Interstitial Li in ZrSnO4 [Cmmm] was studied in a hydrogen-like model (on r2SCAN's band mass) (remark: a hydrogen-like estimate), where its donor energy level below the bottom of the conduction band equals 0.02 eV and its depth of the defect's deepest level from the nearer band edge equals 0.02 eV.
Within r2SCAN with HSE06 band edges, a ZrSi2/BeTe (110) Schottky contact (remark: this method failed a lab check: a barrier's change between two contacts on one III–V crystal; this method failed a lab check: a barrier's change between two nitrides or other such compounds on Si or Ge) is found to have an Ec − EF at the interface of 1.87 eV and an EF − Ev at the interface of 0.54 eV.
La2Rh3AuSn4 [P-4m2] was studied in r2SCAN meta-GGA, where its worst-axis resistivity scaling figure of merit ρ0 × λ equals 28.5 ×10⁻¹⁶ Ω m².
Within r2SCAN+rVV10, AuTeCl7 [P-1] is found to have a rigidity modulus of 4.4 GPa, a Young's modulus of elasticity of 11.6 GPa, a ν of 0.32, a density of 3.80 g/cc, a modulus of hydrostatic compression of 9.9 GPa and an A^U of 4.9.
Within r2SCAN with HSE06 band edges, largely disordered HfLa on amorphous ZrO2 with 4.5 O/nm² between them (remark: a learned potential made the glass; doubtful) is found to have an EF − Ev at the interface of 4.38 eV.
perovskite calcium zirconium sulfide was studied in r2SCAN meta-GGA (remark: without LO-TO splitting), where its ω_max(Γ) equals 405 1/cm.
lanthanum oxybromide [P4/nmm] was studied in DFT (PBEsol), where its formation energy equals -3.04 eV per atom.
Within r2SCAN meta-GGA, a (10-1)-oriented surface of potassium hydrogen disulfate [P2_1/c] is found to have a surface formation energy of 0.14 J/m².
crystalline Ti3MoN4 on amorphous HfO2 with 2 O/nm² between them was studied in r2SCAN with HSE06 band edges (remark: a learned potential made the glass; doubtful), where its EF − Ev at the interface equals 3.692 eV.
TlSe-type KInS2 was studied in r2SCAN meta-GGA, where its K-site Vzz equals 1.90 ×10²¹ V/m², its electric field gradient asymmetry η at the potassium nucleus equals 0.00, its modulus of the potassium nuclear quadrupole coupling e²Qq/h equals 2.76 MHz, its highest nuclear quadrupole resonance frequency of potassium equals 1.38 MHz, its In-site Vzz equals -6.45 ×10²¹ V/m² and its electric field gradient asymmetry η at the indium nucleus equals 0.00.
Ti4CoRh [P4/mmm] was studied in r2SCAN meta-GGA, where its color coordinate L* equals 82, its a* coordinate in CIELAB color space equals -1, its CIE 1976 b* coordinate equals 5 and its chroma (C*ab) equals 5.
Within r2SCAN+D3(BJ)-ATM, Fr2LuAgBr6 [Fm-3m] (under uniaxial strain of +0.75% in the [110] direction) (remark: without LO-TO splitting) is found to have an ω_max(Γ) of 187 1/cm.
SrAg3Ga2 [P6/mmm] was studied in r2SCAN meta-GGA, where its formation energy equals -0.23 eV per atom.
Within DFT (PBEsol), Ti2W3C2N3 [P3m1] is found to have an elastic stiffness constant C13 of 136.7 GPa, an elastic stiffness constant C33 of 797.3 GPa, an elastic stiffness constant C44 of 189.3 GPa, a maximum site-projected spin moment of 0.088 μ_B, a Poisson's ratio from the Hill-averaged bulk and shear moduli of 0.236 and a speed of sound (longitudinal, polycrystalline) of 7.272 km s⁻¹.
Mo5W [Cmmm] was studied in RPA@r2SCAN, where its formation energy equals 0.00 eV per atom.
LiTiSi2O6 [C2/c] was studied in r2SCAN+U, where its average volume per atom equals 10.7 A^3/atom.